{"compound": "orthorhombic CsBiF4", "space_group": "Cmcm, orthorhombic", "method": "r2SCAN shifted to the HSE06 gap+SOC", "na(589 nm)": 1.67, "refractive index n along [010] at λ = 589 nm": 1.62, "refractive index for 589 nm light polarised parallel to the c-axis": 1.65}